Simulation summary

1. Na2Al2S3Te (space group C2): PBEsol volume of the unit cell 393.2 Å³, number of atoms in the cell 16, volume per atom 24.57 Å³
2. Cd1 S4 Sn4 Te1 (space group I4/m): PBEsol volume of the unit cell (Z = 2) 492.6 Å³
3. K1 O6 Ta1 Te1 (space group P41): HSE06 volume of the unit cell (36 atoms) 539.6 Å³
4. tin molybdenum chloride SnMoCl4 (space group P2/m): rev-vdW-DF2 volume of the unit cell (6 atoms) 142.1 Å³
5. barium strontium zirconium oxide BaSr3Zr4O12 (space group Pm): r²SCAN volume of the unit cell 283.0 Å³, number of formula units Z 1
6. Ca2GeSi (space group Amm2): r2SCAN-L volume of the unit cell (8 atoms) 190.7 Å³
7. Mn2O(PO4) (space group I41/amd): PBE volume of the unit cell (32 atoms) 373.1 Å³
8. tetragonal lanthanum oxychloride (space group P4/nmm): PET-OMat-S+D3(BJ) (machine-learned potential) volume of the unit cell 115.4 Å³, number of formula units Z 2
9. barium strontium hafnium sulfide BaSrHfS4 (space group P21/m): MACE-MPA-0+D3(BJ) (machine-learned potential) volume of the unit cell 397.6 Å³, number of atoms in the cell 14
10. AcCoO3 (space group Imma): HSE06 volume of the unit cell 236.2 Å³, number of formula units Z 4
11. sodium copper phosphide Na2CuP (space group Cmcm): r²SCAN volume of the unit cell 310.2 Å³, number of atoms in the cell 16
12. intermetallic Ni2Cu3 (space group Immm): SevenNet-l3i5 (machine-learned potential) volume of the unit cell (10 atoms) 112.1 Å³
13. Ge7 Si1 (space group P3m1): r²SCAN volume of the unit cell 179.4 Å³, number of formula units Z 1
14. Mg2 Se1 Te3 Zn2 (space group Cm): AM05 volume of the unit cell 479.5 Å³, number of formula units Z 2
15. Ga2Al2N3P (space group P3m1): r²SCAN volume of the unit cell (Z = 1) 102.7 Å³
16. C1 Si3 (space group P-3m1): HSE06 volume of the unit cell (Z = 2) 117.2 Å³
17. ordered W0.5Mo0.5N (space group P3m1): PBEsol volume of the unit cell 46.12 Å³, number of atoms in the cell 4
18. Cd3 O5 Te1 (space group P3121): r2SCAN+rVV10 volume of the unit cell (Z = 6) 765.2 Å³, volume per atom 14.17 Å³
19. titanium gallium carbide Ti4GaC3 (space group R-3m): r²SCAN volume of the unit cell (hexagonal axes) 285.4 Å³, number of atoms in the cell 24
20. aluminum titanium nitride AlTiN2 (space group R-3m): r²SCAN volume of the unit cell (hexagonal axes, Z = 3) 107.0 Å³, volume per atom 8.920 Å³
21. zinc sulfide (space group P42/mnm): r²SCAN volume of the unit cell (8 atoms) 164.2 Å³
22. Al4 Cd1 S1 Sb4 (space group R3m): HISS volume of the unit cell (hexagonal axes, Z = 3) 847.6 Å³, volume per atom 28.25 Å³
23. thortveitite-type scandium pyrogermanate: PBEsol volume of the unit cell (Z = 2) 273.9 Å³
24. SnGe2 (space group P3m1): MACE-MPA-0 (machine-learned potential) volume of the unit cell 162.1 Å³, number of atoms in the cell 6